{"formula": "BaSrGe2", "sg": "Pmmn", "xc": "PBE", "crystal density [g/cc]": 4.90, "decomposition energy (negative if stable) [meV per atom]": 1, "cohesive energy (E_coh) [eV per atom]": 3.36, "D(EF) [per eV per atom]": 0.31}
{"formula": "Cs2NiI6", "sg": "Fm-3m", "xc": "r2SCAN", "crystal density [g/cc]": 4.88, "decomposition energy (negative if stable) [meV per atom]": 66, "cohesive energy (E_coh) [eV per atom]": 2.38}
{"formula": "Sr3Ra", "sg": "Pm-3m", "xc": "PBEsol", "crystal density [g/cc]": 3.65, "D(EF) [per eV per atom]": 1.00}
{"formula": "alpha-diarsenic tritelluride", "sg": "C2/m", "xc": "optB86b-vdW", "crystal density [g/cc]": 6.19, "decomposition energy (negative if stable) [meV per atom]": -11, "measured": "density 6 g/cm³ (300 K)"}
{"formula": "InKTe2", "sg": "I4/mcm", "xc": "PBE", "crystal density [g/cc]": 4.69, "decomposition energy (negative if stable) [meV per atom]": -62, "cohesive energy (E_coh) [eV per atom]": 2.71}
{"formula": "VRh3Ga2", "sg": "P-3m1", "xc": "PBE", "crystal density [g/cc]": 9.87, "cohesive energy (E_coh) [eV per atom]": 5.17, "D(EF) [per eV per atom]": 1.14}
{"formula": "InN (indium mononitride)", "sg": "F-43m", "xc": "r2SCAN", "crystal density [g/cc]": 6.85, "decomposition energy (negative if stable) [meV per atom]": 13, "cohesive energy (E_coh) [eV per atom]": 3.67, "measured": "density 6.97 g/cm³ (cubic, X-ray); InN (P63mc): cohesive energy 3.86 eV per atom (heats of formation)"}
{"formula": "PbCdIrBa5", "sg": "Fmmm", "xc": "r2SCAN", "crystal density [g/cc]": 6.21, "cohesive energy (E_coh) [eV per atom]": 3.06, "D(EF) [per eV per atom]": 0.56}
{"formula": "Y2Rh3PtSi4", "sg": "P4/nmm", "xc": "r2SCAN", "crystal density [g/cc]": 8.00, "decomposition energy (negative if stable) [meV per atom]": 2, "cohesive energy (E_coh) [eV per atom]": 6.09, "D(EF) [per eV per atom]": 0.39}
{"formula": "InTl2I3", "sg": "Cmmm", "xc": "r2SCAN+rVV10", "crystal density [g/cc]": 6.35, "decomposition energy (negative if stable) [meV per atom]": 35, "cohesive energy (E_coh) [eV per atom]": 2.57}
{"formula": "η-Ni3Ti", "xc": "r2SCAN", "crystal density [g/cc]": 8.17, "cohesive energy (E_coh) [eV per atom]": 5.13, "D(EF) [per eV per atom]": 0.17}
{"formula": "ordered Hf0.75Zr0.25N", "sg": "Pm-3m", "xc": "r2SCAN", "crystal density [g/cc]": 12.11, "decomposition energy (negative if stable) [meV per atom]": 51, "cohesive energy (E_coh) [eV per atom]": 7.38, "D(EF) [per eV per atom]": 0.31}
{"formula": "TlAg2Ra", "sg": "Cmcm", "xc": "r2SCAN", "crystal density [g/cc]": 8.77, "cohesive energy (E_coh) [eV per atom]": 2.53, "D(EF) [per eV per atom]": 0.481}
{"formula": "Pb(AsF6)F", "sg": "P-1", "xc": "r2SCAN+rVV10", "crystal density [g/cc]": 6.04, "decomposition energy (negative if stable) [meV per atom]": -109, "cohesive energy (E_coh) [eV per atom]": 3.86}
{"formula": "SnPbS2", "sg": "P4/mmm", "xc": "r2SCAN+rVV10", "crystal density [g/cc]": 6.41, "decomposition energy (negative if stable) [meV per atom]": 54, "cohesive energy (E_coh) [eV per atom]": 3.72, "D(EF) [per eV per atom]": 0.01, "measured": "SnPbS2 (teallite, Pnma): density 6.36 g/cm³ (measured specific gravity)"}
{"formula": "La2In3Sn3", "sg": "Pmmm", "xc": "PBE", "crystal density [g/cc]": 7.32, "decomposition energy (negative if stable) [meV per atom]": -23, "cohesive energy (E_coh) [eV per atom]": 3.67, "D(EF) [per eV per atom]": 0.54}